First-principles data

Formula & Case & Functional & Remark & Transition level ε(+2/-1) measured from the VBM [eV] & Transition level ε(+2/-1) measured down from the CBM [eV] & Transition level ε(-1/-2) measured from the VBM [eV] & Transition level ε(-1/-2) measured down from the CBM [eV] \\
\hline
orthorhombic CaZrO$_3$ & Ca-on-Zr antisite defect & r²SCAN with HSE06 band edges & further charges may be stable & 0.90 & 4.75 & 1.31 & 4.33 \\